First-principles data

Calculations on tetragonal HfRhCuZn (I4̄m2) with DFT-PBEsol yield a unit cell volume of 117.4 Å³ and a number of formula units Z of 2.